First-principles data

According to DFT-PBE, Mn7 O12 (space group C2/m, No. 12) has a magnetic moment per formula unit of 5.00 μB.
According to DFT-PBEsol, Al1 O4 Os1 (space group P2_1/c, No. 14) (remark: other calculations of this phase find no net moment) has a magnetic moment per formula unit of 0.62 μB.
At the DFT-r2SCAN level, Tl2Sr2O3 (space group I213) shows a magnetic moment per formula unit of 0.00 μB.
At the DFT-r2SCAN level, F2 O4 Ti2 Zn1 (space group C2, No. 5) shows a magnetic moment per formula unit of 0.00 μB.
At the r2SCAN+U level, Fe1 Mn1 O6 Sr3 (space group Cmcm, No. 63) shows a magnetic moment per formula unit of 0.00 μB.
According to r2SCAN+U, Ba3 Na1 Np1 O6 (space group R-3c, No. 167) has a magnetic moment per formula unit of 2.00 μB.
According to DFT-HSE06, Fe2Bi3SbF16 (space group Cm) (remark: another spin order may be lower) has a magnetic moment per formula unit of 8.00 μB.
At the DFT-r2SCAN level, H2 Nb2 Os1 (space group I4/mmm, No. 139) shows a magnetic moment per formula unit of 0.00 μB.